Simulation summary

DFT (PBEsol) predicts that Li5SbO in F-43m has a volume of the unit cell (28 atoms) of 457.2 Å³ and a volume per atom of 16.33 Å³.

DFT (r2SCAN) gives NbRu4Ge3 in #139 a unit cell volume of 227.9 Å³ and a number of atoms in the cell of 16.

r2SCAN+rVV10 predicts that CuMnSb2Se5 in #36 has a volume of the unit cell (36 atoms) of 858.6 Å³.

r2SCAN+D4 gives SbTeI in R3m a volume of the conventional unit cell (hexagonal axes) of 336.2 Å³ and a number of formula units Z of 3.

DFT (PBEsol) gives Ca4ZnSe5 in #166 a volume of the conventional unit cell (hexagonal axes) of 712.8 Å³ and a number of formula units Z of 3.

DFT (r2SCAN) gives MgHf2Au3 in #123 a cell volume V (Z = 1) of 112.0 Å³.

DFT (PBE) gives In2Sc4AlN7 in #44 a unit-cell volume (Z = 2) of 324.5 Å³ and a volume per atom of 11.59 Å³.

r2SCAN+rVV10 gives Na2SrSbH in #131 a volume of the conventional unit cell of 234.2 Å³ and a number of formula units Z of 2.

DFT (r2SCAN) predicts that Rb6BiAsS8 in #215 has a volume of the conventional unit cell (Z = 1) of 520.8 Å³.

hybrid DFT (HSE06) predicts that Sc2LaCu in P4mm has a unit-cell volume (Z = 1) of 98.69 Å³ and a volume per atom of 24.67 Å³.

LAK predicts that LaAg2InO2Se2 in #99 has a unit cell volume (8 atoms) of 161.9 Å³.

DFT (r2SCAN) predicts that TaRuPt2 in #123 has a cell volume (4 atoms) of 60.44 Å³ and a volume per atom of 15.11 Å³.

MACE-MPA-0 (machine-learned potential) predicts that NiPdAs in #189 has a cell volume V of 128.7 Å³ and a number of formula units Z of 3.

BLYP gives NbAlF5 in #12 a unit cell volume (14 atoms) of 194.9 Å³.

DFT (r2SCAN) predicts that SmMgSi in #189 has a unit cell volume of 202.5 Å³, a number of atoms in the cell of 9 and a volume per atom of 22.50 Å³.

PET-MAD-S 1.6 (machine-learned potential) gives SrTa2NbC6 in Cm a cell volume V of 249.1 Å³, a number of formula units Z of 2 and a volume per atom of 12.45 Å³.

hybrid DFT (HSE06) predicts that Cd4HgSSe4 in R3m has a unit cell volume (hexagonal axes, 30 atoms) of 850.9 Å³.

PBEsol+D3 gives wurtzite CdSe in #186 a unit cell volume of 110.1 Å³, a number of atoms in the cell of 4 and a volume per atom of 27.53 Å³.

r2SCAN+U gives MnPdF4 in #30 a unit-cell volume (Z = 2) of 160.3 Å³.

SevenNet-l3i5 (machine-learned potential) gives InHfZr2N4 in #10 a unit-cell volume of 100.1 Å³, a number of atoms in the cell of 8 and a volume per atom of 12.52 Å³.

DFT (PBEsol) gives In2Al3Sb5 in #119 a volume of the unit cell of 624.2 Å³, a number of atoms in the cell of 20 and a volume per atom of 31.21 Å³.

PET-OMAD-S (machine-learned potential) gives Ag2Sn3 in #194 a unit cell volume (Z = 2) of 236.6 Å³ and a volume per atom of 23.66 Å³.

SevenNet-0 (machine-learned potential) gives Sc4ZnCdGa2 in #123 a unit cell volume of 158.0 Å³ and a number of atoms in the cell of 8.

DFT (PBEsol) predicts that Co4SiGe3 in #6 has a cell volume of 98.68 Å³ and a number of atoms in the cell of 8.